First-principles data

Formula  Space group  System  Method  Result
Ni2Te  Cmcm, no. 63  -  r2SCAN+rVV10  maximum first-shell bond length around tellurium 2.482 Å
C6H14P4O4Te2  P-1, no. 2  biaxial ε∥ = +2.4%, (001) plane  rVV10  maximum first-shell bond length around tellurium 2.050 Å; lattice strain Δd/d0 of the (001) planes -1.536 %